First-principles data

* Ag(110) [Fm-3m]/Mo3Te4(01-12) [R-3] interface: r²SCAN+rVV10 work of separation (WoS) 1.05 J m-2, shortest interatomic distance across the interface 2.71 Å, contact potential -1.03 eV
* tetragonal CaIr3Sc2 in P4/mmm, no. 123: SOGGA near-Fermi-level density of states (DOS, window half-width ≈ 0.2 eV) 0.385 states/eV per atom
* hexagonal CaPtSe3 in P6_3/mmc, no. 194: DFT (r2SCAN) mass density 6.218 g/cm³, ⟨d_NN⟩ 2.676 Å, unit-cell parameter a 6.645 Å, lattice parameter c 6.593 Å, mean Se-site bond distance (CN = 2) 2.514 Å
* FrTbTe2 in R-3m: r²SCAN+rVV10 shifted to the HSE06 gap real part of the refractive index at 589 nm with the electric field perpendicular to c 2.87, index of refraction along c at a wavelength of 589 nm 2.73
* orthorhombic Ga4HfPt2Zr in Amm2, no. 38, pressure: 12 GPa: MACE-MPA-0 (machine-learned potential) minimum optical phonon frequency ω_min at the Γ point (imaginary modes negative) 80.43 1/cm
* orthorhombic FeMnZr in Amm2, no. 38: DFT (r2SCAN) mass density 7.15 g/cm³, decomposition energy (negative if stable) 43 meV per atom, energy of cohesion 4.67 eV atom⁻¹, DOS at E_F 0.60 per eV per atom
* monoclinic Ga2Se2Te in Cc, no. 9, n-type carriers: r²SCAN + SOC S (300 K, doping 1e+18 cm⁻³) -402 uV/K, S (300 K, doping 1e+19 cm⁻³) -218 uV/K, S (300 K, doping 1e+20 cm⁻³) -86 uV/K, S (300 K, doping 1e+21 cm⁻³) -62 uV/K
* monoclinic LaS6Sr2U in P2_1/c, no. 14: r²SCAN+rVV10 E_hull 41 meV per atom, energy of cohesion 5.43 eV atom⁻¹, mass density 4.60 g/cm³, energy of formation including the spin-orbit interaction -2.178 eV atom⁻¹